When CdIn4Sb4Se (R3m) is calculated with HSE06+D3, the total spin moment is 0.00 μB per formula unit. When Mg2MnGaN4 (Pmn21) is calculated with r2SCAN, the magnetic moment per formula unit is 2.0 μB. When Y2GeI2 (R-3m) is calculated with r²SCAN+D4, the net magnetisation is 0.00 μB per formula unit. When Mo2SiSe2S4 (P21/c) is calculated with r²SCAN+rVV10, the net magnetic moment is 0.00 μB per formula unit. We ran PBE0 on chalcopyrite AIS and found that its magnetic moment per formula unit is 0.00 μB. We ran WC on BaLaV2O5 (P4/mmm) (remark: another spin order may be lower) and found that its magnetic moment is 3.45 μB per formula unit. When Sr7La5Os4O24 (P1) is calculated with r2SCAN, the magnetic moment is 0.05 μB/formula unit. We ran r²SCAN+rVV10 on CoNb2S6 (P-1) and found that its net magnetic moment is 0.00 μB per formula unit. When YAuZn4 (P-6m2) is calculated with r2SCAN, the total magnetic moment per formula unit is 0.00 μB. We ran LDA on Rb4IrO4 (C2/m) (remark: other calculations of this phase find no net moment) and found that its M_tot per f.u. is 2.99 Bohr magnetons. We ran PBE on Lu2Au2Sn (P42/mnm) and found that its net moment per formula unit is 0.00 μB. When L10 iron palladium (P4/mmm) is calculated with r2SCAN, the net magnetisation is 3.49 μB per formula unit. We ran r2SCAN on HfZr3N4 (Pm-3m) and found that its total magnetic moment is 0.00 μB/formula unit. We ran r2SCAN on BaAuSi (P63/mmc) and found that its total spin moment is 0.00 μB per formula unit. We ran r2SCAN on SrVO3F (P21/c) and found that its magnetic moment is 0.00 μB/formula unit. When CrAs (I41md) is calculated with WC (remark: another spin order may be lower), the magnetic moment is 2.97 μB per formula unit.